r²SCAN+rVV10 with HSE06 band edges predicts that the Fm3̄m LiBr(100)/P6₃mc CdSe(101̄0) heterojunction has a valence band offset Ev(LiBr) − Ev(CdSe) of -1.33 eV and a conduction band offset Ec(LiBr) − Ec(CdSe) of 3.35 eV.

r2SCAN gives a neutral missing As atom in RaAs₂O₆ [P3̄1m, #162] (27-atom simulation cell) a calculated largest energy gap near the Fermi level of 2.302 eV and a calculated energy separation between the highest filled and lowest empty states of 0.881 eV.